Calculated properties

1. Ru₂LaSiP (I4mm): r2SCAN meta-GGA electrons per atom (filled shells, Si 3p) 2.6, band centre from the Fermi level (filled shells, Si 3p) -3.70 eV, electrons per atom (filled shells, P 3p) 3.4, band centre from the Fermi level (filled shells, P 3p) -4.75 eV
2. In2AlAs2Sb (Cm): r2SCAN meta-GGA mean electron mass 0.05 m_e
3. C₄H₁₂AgNS₅ (Cc): HSE06 hybrid DFT electronic permittivity 3.32, refractive index 1.82, birefringence 0.226, reflectance below the gap 0.085, electronic polarisability 29.3 Å³ per formula unit
4. yttrium monocarbide (C2/m): vdW-DF3-opt2 volume 17.7 Å³/atom
5. Y₂Cs₃I₉ (C2/c): r2SCAN+U, at the ground state's structure estimated depth of Ce³⁺'s 5d level below the conduction band 0.60 eV
6. Pd₃Sc₂Mg (P4/mmm), at a pressure of 10 GPa: MACE-MPA-0 (machine-learned potential) lowest optical phonon at the zone centre (negative if imaginary) 91.39 cm⁻¹
7. I-42d AgInS2(110) on I-42d ZnSnP2(110): HSE06 hybrid DFT (remark: not checked against measurements) valence offset (film less substrate) -0.54 eV, conduction offset (film less substrate) -0.81 eV
8. MgHg₂SnTe₄ (I4̄): DD-RSH-CAM+SOC calculated smallest direct gap 1.526 eV
9. Ga₃AuPt₄La₂ (P4̄m2): r2SCAN meta-GGA permittivity at 633 nm (ε1) -3.1, permittivity at 633 nm (ε2) 14
10. CaAs₂O₆ (P6₃/mcm): r2SCAN meta-GGA energy above hull 6 meV/atom, cohesive energy 4.69 eV/atom, density 4.57 g/cm³
11. orthorhombic Ru₂Si(010)/W(110) (Im3̄m) interface: r2SCAN+rVV10 work of separation 5.46 J/m², shortest distance across 2.47 Å, contact potential -0.0892 eV
12. RuRb₂Br₂F₄ (P1̄): r2SCAN meta-GGA field gradient Vzz (Rb) 2.79 ×10²¹ V/m², field gradient's asymmetry (Rb) 0.77, quadrupole coupling size (Rb) 9.01 MHz, highest NQR line (Rb) 4.93 MHz, field gradient Vzz (Ru) 18.4 ×10²¹ V/m², field gradient's asymmetry (Ru) 0.26
13. BiNbHf (C2/m): r2SCAN meta-GGA mean Bader charge (Hf) 0.90 e, mean Bader charge (Nb) -0.02 e, mean Bader charge (Bi) -0.88 e
14. Pa-3 MgSe2(100) on P-3m1 Er2O2Se(0001): r2SCAN+rVV10 with HSE06 band edges (remark: 4f levels left out) valence offset (film less substrate) -0.98 eV, conduction offset (film less substrate) -1.28 eV
15. Zr3TiN (Pm-3m): r2SCAN meta-GGA absorption of a small sphere in water (400 to 700 nm) 16 μm²/μm³, absorption of a small sphere in water (700 to 1350 nm) 5.3 μm²/μm³
16. Fm-3m BaTe(100) on P21/m ZrSe3(001): r2SCAN+rVV10 work of separation 0.320 J/m², shortest distance across 3.54 Å, interface dipole -0.203 eV
17. BiSbTe3 (P21/m), (10-2) surface, ending in Te over BiTe, Sb and Te: r2SCAN+rVV10 tensile surface stress averaged over directions 0.3 N/m
18. Zn₄Cu₃Pd (I4/mmm): r2SCAN meta-GGA field gradient Vzz (Pd) 1.63 ×10²¹ V/m², field gradient's asymmetry (Pd) 0.00, quadrupole coupling size (Pd) 26.0 MHz, highest NQR line (Pd) 7.81 MHz, field gradient Vzz (Zn) 1.52 ×10²¹ V/m², field gradient's asymmetry (Zn) 0.20
19. Cs2LiCu2Br6 (C2/m): r2SCAN+rVV10 magnetisation 0.035 T, spin polarisation at Fermi level -100 %
20. GaAg₂CaS₄(100) (I4̄2m), 10.2-Å-thick slab: HSE06 hybrid DFT density of states within about 0.2 eV of the Fermi level 0.359 states/eV per atom
21. distorted-rutile niobium dioxide (I4₁/a), C incorporated on the O sublattice (C_O), Wyckoff position 16f (0.01, 0.37, 0.99): r2SCAN with HSE06 band edges (remark: further charges may be stable; The perfect crystal gains by a distortion that a defect or a carrier set off in another calculation, so it is probably unstable at 0 K, and these numbers are for the undistorted form) zero phonon line (hole capture at charge -1) 0.97 eV, relaxation energy (hole capture at charge -1) 0.44 eV, mean phonon energy (hole capture at charge -1) 48 meV, lower bound on the Huang Rhys factor (hole capture at charge -1) 9.1, classical barrier to nonradiative capture (hole capture at charge -1) 0.16 eV, emission peak if radiative (hole capture at charge -1) 0.54 eV
22. YIr2 on diamond(111): r2SCAN meta-GGA interface energy 3.75 J/m²
23. Ta₃RhS₆ (P6₃22): r2SCAN meta-GGA states at Fermi level with spin-orbit coupling 0.35 per eV per atom, cohesive energy with spin-orbit coupling 5.67 eV/atom
24. Hf₄BTe₅ (C2/m): r2SCAN+rVV10 plasma frequency 2.42 eV, rms Fermi velocity 4.11 ×10⁵ m/s, resistivity times mean free path 36.2 ×10⁻¹⁶ Ω m², lowest plasma frequency 1.57 eV, highest plasma frequency 3.25 eV, resistivity times mean free path along best axis 20.9 ×10⁻¹⁶ Ω m²